* AgZnGaAl2 in P21/m: DFT-r2SCAN unscreened intraband plasma energy 7.34 eV, minimum Drude plasma frequency over polarization directions 6.44 eV, position of the lowest plasmon resonance 13.43 eV, −ε′/ε″ (633 nm) 1.3, solar absorptance at zero transmittance 16 %, T$_{lum}$ (film thickness 10 nm) 12 %
* Ba2IrNSe in P4/mmm: r²SCAN+rVV10 unscreened intraband plasma energy 3.86 eV, minimum Drude plasma frequency over polarization directions 0.38 eV, position of the lowest plasmon resonance 2.59 eV, interband absorption onset energy 1.78 eV, extent of the optically clear region above the plasmon energy 0.00 eV, solar absorptance at zero transmittance 57 %
* Ti$_{2}$Nb$_{2}$Co in I4/mmm, No. 139: DFT-r2SCAN unscreened intraband plasma energy 4.42 eV, minimum Drude plasma frequency over polarization directions 2.41 eV, position of the lowest plasmon resonance 12.56 eV, −ε′/ε″ (633 nm) 0.32, solar absorptance at zero transmittance 35 %, T$_{lum}$ (film thickness 10 nm) 18 %
* MgRhZn in Imma, No. 74: DFT-r2SCAN unscreened intraband plasma energy 5.40 eV, minimum Drude plasma frequency over polarization directions 3.65 eV, position of the lowest plasmon resonance 11.99 eV, −ε′/ε″ (633 nm) 0.43, solar absorptance at zero transmittance 39 %, T$_{lum}$ (film thickness 10 nm) 37 %
* Sc$_{4}$GeN$_{2}$S in P-6m2, No. 187: DFT-r2SCAN unscreened intraband plasma energy 3.51 eV, minimum Drude plasma frequency over polarization directions 0.75 eV, position of the lowest plasmon resonance 14.67 eV, solar absorptance at zero transmittance 50 %, hyperbolic bandwidth 0.15 eV
* C15 CaNi$_{2}$: DFT-r2SCAN unscreened intraband plasma energy 3.30 eV, position of the lowest plasmon resonance 9.26 eV, −ε′/ε″ (633 nm) 0.43, solar absorptance at zero transmittance 39 %, T$_{lum}$ (film thickness 10 nm) 32 %, absorptive part ε$_{2}$ of the interband dielectric function averaged from 800 to 2500 nm 43
* Fe$_{2}$Ni in P-3m1, No. 164: DFT-r2SCAN unscreened intraband plasma energy 6.80 eV, minimum Drude plasma frequency over polarization directions 6.31 eV, position of the lowest plasmon resonance 11.57 eV, −ε′/ε″ (633 nm) 0.35, solar absorptance at zero transmittance 34 %, T$_{lum}$ (film thickness 10 nm) 22 %
* Au6ZnSb in P4/mmm: DFT-r2SCAN unscreened intraband plasma energy 5.99 eV, minimum Drude plasma frequency over polarization directions 5.53 eV, position of the lowest plasmon resonance 10.71 eV, −ε′/ε″ (633 nm) 0.97, solar absorptance at zero transmittance 27 %, T$_{lum}$ (film thickness 10 nm) 28 %